Calculations on ZnPbBiSb (space group Cc) with SG4 yield an electronic density of states near the Fermi level (within about 0.4 eV) of 0.243 states/eV per atom.
Calculations on CrMnAlB2 (space group Amm2) with r2SCAN meta-GGA yield an EFG tensor eigenvalue Vzz for Cr of 1.52 ×10²¹ V/m², an asymmetry parameter of the electric field gradient at Cr of 0.46, an abs(CQ) for Cr of 5.50 MHz, a highest Cr NQR frequency of 2.85 MHz, an EFG tensor eigenvalue Vzz for Mn of -0.76 ×10²¹ V/m² and an asymmetry parameter of the electric field gradient at Mn of 0.78.
Calculations on TiWTaC3 (space group P3m1) with HSE06 hybrid DFT yield a ΔEf of -0.56 eV atom⁻¹.
With r2SCAN meta-GGA, we obtain for Zr7P4 (space group C2/m) a Zr 4d PDOS at EF (states/eV/Zr atom) of 0.73 and a P 3p PDOS at EF (states/eV/P atom) of 0.070.
With AM05, we obtain for CsNa2P (space group Pmmn) a bulk modulus K of 15 GPa.
Calculations on AuSb2H4F16 (space group P-1) with r2SCAN+rVV10 yield a vibrational contribution to the free energy at 50 K of 92 meV atom⁻¹, a vibrational contribution to the free energy at 100 K of 89 meV atom⁻¹, a vibrational contribution to the free energy at 200 K of 76 meV atom⁻¹, a vibrational contribution to the free energy at 298 K of 55 meV atom⁻¹, a vibrational contribution to the free energy at 600 K of -42 meV atom⁻¹ and a vibrational contribution to the free energy at 1000 K of -222 meV atom⁻¹.
With r2SCAN meta-GGA, we obtain for La6PdAu (space group I4/mmm) a L* value of 87, an a* (CIELAB colour) of 1, a b* coordinate in CIELAB colour space of 4 and a metric chroma C*ab of 4.
Calculations on the (001) surface of CuGaGeTe4 (space group I-4) (ending in 2 Te over CuGe, from the bulk band edges) with HSE06 hybrid DFT yield an E_vac − E_CBM of 4.46 eV.
With PET-OMat-S+D3(BJ) (machine-learned potential), we obtain for a neutral P-on-As antisite (site 4 of 4) in Al4B3P3As4 (space group R3m) (56-atom cell, from the pure elements) a formation enthalpy of -0.75 eV.
With r2SCAN+U, we obtain for LiNiInF6 (space group P42nm) an average Bader volume per Li atom of 3.0 Å3, an average Bader volume per Ni atom of 8.8 Å3, an average Bader volume per In atom of 11.2 Å3 and an average Bader volume per F atom of 13.8 Å3.
Calculations on ScVO2Br2 (space group Pmm2) with r2SCAN+U+rVV10 yield an average spin moment ms per V site including the moments it induces of 2 μB.
Calculations on Au7Sn (space group Fm-3m) with PET-MAD-S 1.6 (machine-learned potential) yield a lowest Γ-point phonon frequency excluding acoustic modes (imaginary reported as negative) of 47.08 1/cm.